{"formula": "2H-GaP", "xc": "PET-OMAD-S (machine-learned potential)", "cell volume V [Å³]": 80.42, "number of atoms in the cell": 4, "volume per atom [Å³]": 20.10}
{"formula": "AuI", "sg": "P4_2/ncm", "xc": "r2SCAN+rVV10", "unit cell volume (Z = 4) [Å³]": 255.2, "volume per atom [Å³]": 31.90}
{"formula": "Al6CuAg", "sg": "Fm-3m", "xc": "PET-OMAD-S (machine-learned potential)", "cell volume V (Z = 4) [Å³]": 491.5}
{"formula": "TiO2-II", "sg": "Pbcn", "xc": "DFT-PBEsol", "unit cell volume [Å³]": 122.0, "number of formula units Z": 4}
{"formula": "Sn3Au4La2Ge", "sg": "P-4m2", "xc": "DFT-r2SCAN", "cell volume [Å³]": 237.3, "number of formula units Z": 1}
{"formula": "perovskite CoKF3", "sg": "Pm-3m", "xc": "rVV10", "unit cell volume (5 atoms) [Å³]": 68.35}
{"formula": "GeSi3", "sg": "R3m", "xc": "SevenNet-l3i5 (machine-learned potential)", "cell volume V (hexagonal axes) [Å³]": 254.1, "number of formula units Z": 3}
{"formula": "Hg2SnPb2Se5", "sg": "I4mm", "xc": "DFT-PBEsol", "cell volume V [Å³]": 515.3, "number of formula units Z": 2}
{"formula": "SnPtS2", "sg": "Pc", "xc": "r2SCAN+rVV10", "cell volume V (Z = 6) [Å³]": 512.2}
{"formula": "W6RuC7", "sg": "P-6m2", "xc": "DFT-PBEsol", "unit cell volume (Z = 1) [Å³]": 142.8, "volume per atom [Å³]": 10.20}
{"formula": "FeMgSc2", "sg": "P4/mmm", "xc": "DFT-r2SCAN", "cell volume V (4 atoms) [Å³]": 80.40, "volume per atom [Å³]": 20.10}
{"formula": "CuRh5La8", "sg": "I-4", "xc": "DFT-r2SCAN", "unit cell volume (Z = 2) [Å³]": 735.3}
{"formula": "TaSbO5", "sg": "Pmc2_1", "xc": "PET-OMat-S (machine-learned potential)", "remark": "doubtful", "unit cell volume (Z = 2) [Å³]": 198.0}
{"formula": "Sc2Te3", "sg": "C2/c", "xc": "HISS+SOC", "unit cell volume [Å³]": 602.5, "number of formula units Z": 4, "volume per atom [Å³]": 30.12}
{"formula": "Mn2SeTe", "sg": "R3m", "xc": "DFT-PBE", "remark": "not the ground state", "conventional cell volume (hexagonal axes) [Å³]": 347.8, "number of formula units Z": 3}
{"formula": "LiScPb2O6", "sg": "R3", "xc": "DFT-HSE06", "unit cell volume (hexagonal axes, Z = 3) [Å³]": 374.7}